Q: What does vdW-DF3-opt2 give for cubic Ti3NbC in Pm-3m, cubic?
A: The unit cell volume (5 atoms) is 74.17 Å³ and the volume per atom is 14.83 Å³.

Q: What does DFT (PBEsol) give for hexagonal Rb2Te (rubidium telluride) in P63/mmc, hexagonal?
A: The volume of the conventional unit cell is 246.4 Å³, the number of atoms in the cell is 6 and the volume per atom is 41.07 Å³.

Q: What does DFT (r2SCAN) give for cubic PdGeSe in P213, cubic?
A: The unit cell volume is 224.9 Å³ and the number of formula units Z is 4.

Task: estimate the mBEEF result for rhombohedral ZnAlPS in R3m, rhombohedral.
Answer: cell volume (hexagonal axes, Z = 3) 242.0 Å³

Task: estimate the DFT (r2SCAN) result for B2 MgY in Pm-3m.
Answer: volume of the conventional unit cell (Z = 1) 55.50 Å³

Q: What does DFT (r2SCAN) give for HfZrAl3 in C2?
A: The unit-cell volume (Z = 8) is 729.6 Å³.

Q: What does DFT (PBEsol) give for monoclinic Fr2Li3Br5 in C2/m, monoclinic?
A: The cell volume (20 atoms) is 622.3 Å³ and the volume per atom is 31.12 Å³.

Task: estimate the DFT (LDA) result for orthorhombic LaCoC2 in Amm2, orthorhombic.
Answer: unit cell volume 103.6 Å³ and number of formula units Z 2

Task: estimate the SevenNet-0 (machine-learned potential) result for trigonal Hf2Nb2CN3 in P-3m1, trigonal.
Answer: cell volume (Z = 1) 92.52 Å³

Q: What does DFT (r2SCAN) give for rhombohedral K2LiAlH6 in R-3m, rhombohedral?
A: The unit cell volume (hexagonal axes) is 727.8 Å³, the number of atoms in the cell is 60 and the volume per atom is 12.13 Å³.

Q: What does DFT (PBEsol) give for hexagonal CdS (cadmium sulfide) in P63mc, hexagonal?
A: The volume of the conventional unit cell is 298.1 Å³ and the number of formula units Z is 6.

Q: What does TPSS give for rhombohedral BAlP2 in R3m, rhombohedral?
A: The unit cell volume (hexagonal axes, 12 atoms) is 193.7 Å³.